First-principles data

Compound & Space group & System & Method & Remark & Result \\
\hline
Co2FePd & P4/nmm & - & PBEsol+DMFT & - & largest lasting magnetic moment of any d shell in the paramagnetic regime 2.284 μ_B; maximum instantaneous local moment of a d shell 2.609 μ_B \\
LaEuCuO4 & I4mm & - & r2SCAN+U & - & Bader partial charge averaged over La sites 2.10 e; Bader partial charge averaged over Eu sites 2.05 e; Bader partial charge averaged over Cu sites 1.05 e; Bader partial charge averaged over O sites -1.30 e \\
Mg₃IrAl₃Ge₂ & P6̄2m, No. 189 & - & DFT-r2SCAN & - & shear modulus 36.9 GPa; modulus of elasticity in tension 97.2 GPa; lateral contraction ratio ν 0.32; theoretical density 5.21 g cm⁻³; inverse volume compressibility 88.2 GPa; universal anisotropy 0.26 \\
melt-quenched amorphous (HfO₂)₀.₈₅(MgO)₀.₁₅ & - & - & r2SCAN+rVV10 & a learned potential made the glass & density (d) 8.961 g cm⁻³; modulus of elasticity in tension 152 GPa; mean coordination of the cations 6.18; average bond distance 2.093 Å; formation energy per atom -3.65 eV per atom \\
Cd₃ZnTe₄ & I4̄2m, No. 121 & Zn monovacancy (VZn) & DFT-HSE06 & further charges may be stable & (+2/0) CTL below the CBM 1.64 eV \\
CH/ZrS₂ heterobilayer & - & - & r2SCAN+rVV10 with HSE06 band edges & unreliable, as it has next to no gap; this method failed a lab check: barrier for holes & VBO (ZrS₂ − CH) -1.09 eV \\
GaAl₂Sb₃ & Cc, No. 9 & - & r2SCAN+rVV10 and r2SCAN & signs depend on the cell's orientation & piezoelectric coefficient d31 0.9 pC/N; piezoelectric coefficient d32 0.9 pC/N; piezoelectric coefficient d33 -1.7 pC/N; piezoelectric coefficient d35 -0.1 pC/N \\
CaZn3O4 & Cm & O vacancy, site 2a at 0.31 0 0.29 & r2SCAN with HSE06 band edges & further charges may be stable & (+2/0) CTL above the VBM 2.52 eV; (+2/0) CTL below the CBM 0.50 eV \\